Simulation summary

At the r2SCAN+U+rVV10 level, MgV₈O₂₀ [#6] shows an electric field gradient V_zz at Mg of -2.22 ×10²¹ V/m², an EFG asymmetry (Mg) of 0.80, a modulus of the magnesium nuclear quadrupole coupling e²Qq/h of 10.7 MHz and a highest pure quadrupole resonance frequency of magnesium of 2.92 MHz.
According to DFT-r2SCAN, Pr₂Zn₅Sn [#63] has an electric field gradient V_zz at Sn of -5.96 ×10²¹ V/m² and an EFG asymmetry (Sn) of 0.35.
According to DFT-r2SCAN, HfZrNi4Al2 [P-6m2] has an electric field gradient V_zz at Hf of -17.4 ×10²¹ V/m², an EFG asymmetry (Hf) of 0.00, a modulus of the hafnium nuclear quadrupole coupling e²Qq/h of 1421 MHz, a highest pure quadrupole resonance frequency of hafnium of 304 MHz, an electric field gradient V_zz at Zr of -6.83 ×10²¹ V/m² and an EFG asymmetry (Zr) of 0.00.
According to r2SCAN+rVV10, ordered FrI₀.₂Br₀.₈ [#71] has an electric field gradient V_zz at I of -2.39 ×10²¹ V/m², an EFG asymmetry (I) of 0.97, a modulus of the iodine nuclear quadrupole coupling e²Qq/h of 39.8 MHz and a highest pure quadrupole resonance frequency of iodine of 10.6 MHz.
According to r2SCAN+rVV10, LaY₄As₅ [#12] has an electric field gradient V_zz at La of 0.31 ×10²¹ V/m², an EFG asymmetry (La) of 0.98, a modulus of the lanthanum nuclear quadrupole coupling e²Qq/h of 1.54 MHz and a highest pure quadrupole resonance frequency of lanthanum of 0.295 MHz.
According to DFT-r2SCAN, FeAgZn [#129] has an electric field gradient V_zz at Fe of 5.30 ×10²¹ V/m², an EFG asymmetry (Fe) of 0.00, an electric field gradient V_zz at Ag of -1.06 ×10²¹ V/m², an EFG asymmetry (Ag) of 0.00, an electric field gradient V_zz at Zn of -0.76 ×10²¹ V/m² and an EFG asymmetry (Zn) of 0.00.
According to r2SCAN+U, Ca₃Mn₂V₃O₁₂ [#230] has an electric field gradient V_zz at Ca of -1.50 ×10²¹ V/m², an EFG asymmetry (Ca) of 0.16, a modulus of the calcium nuclear quadrupole coupling e²Qq/h of 1.48 MHz, a highest pure quadrupole resonance frequency of calcium of 0.317 MHz, an electric field gradient V_zz at Mn of 0.06 ×10²¹ V/m² and an EFG asymmetry (Mn) of 0.00.
At the DFT-r2SCAN level, PrSF [#129] shows an electric field gradient V_zz at S of -2.60 ×10²¹ V/m², an EFG asymmetry (S) of 0.00, a modulus of the sulfur nuclear quadrupole coupling e²Qq/h of 4.36 MHz, a highest pure quadrupole resonance frequency of sulfur of 2.18 MHz, an electric field gradient V_zz at F of 1.08 ×10²¹ V/m² and an EFG asymmetry (F) of 0.00.
At the DFT-r2SCAN level, Ba2CuTaS6 [P-3m1] shows an electric field gradient V_zz at Ba of 4.87 ×10²¹ V/m², an EFG asymmetry (Ba) of 0.01, a modulus of the barium nuclear quadrupole coupling e²Qq/h of 27.8 MHz, a highest pure quadrupole resonance frequency of barium of 13.9 MHz, an electric field gradient V_zz at Cu of 0.54 ×10²¹ V/m² and an EFG asymmetry (Cu) of 0.12.
According to DFT-r2SCAN, Y2CoRh [Amm2] has an electric field gradient V_zz at Co of -1.50 ×10²¹ V/m², an EFG asymmetry (Co) of 0.67, a modulus of the cobalt nuclear quadrupole coupling e²Qq/h of 15.3 MHz, a highest pure quadrupole resonance frequency of cobalt of 3.12 MHz, an electric field gradient V_zz at Rh of -5.46 ×10²¹ V/m² and an EFG asymmetry (Rh) of 0.88.
According to r2SCAN+rVV10, TlGdTe₂ [#166] has an electric field gradient V_zz at Tl of -2.98 ×10²¹ V/m², an EFG asymmetry (Tl) of 0.01, an electric field gradient V_zz at Gd of -0.24 ×10²¹ V/m², an EFG asymmetry (Gd) of 0.45, a modulus of the gadolinium nuclear quadrupole coupling e²Qq/h of 7.36 MHz and a highest pure quadrupole resonance frequency of gadolinium of 3.80 MHz.
According to DFT-r2SCAN, Fe3GaB [C2/m] has an electric field gradient V_zz at Ga of 5.33 ×10²¹ V/m², an EFG asymmetry (Ga) of 0.63, a modulus of the gallium nuclear quadrupole coupling e²Qq/h of 22.0 MHz, a highest pure quadrupole resonance frequency of gallium of 11.7 MHz, an electric field gradient V_zz at B of -0.13 ×10²¹ V/m² and an EFG asymmetry (B) of 0.74.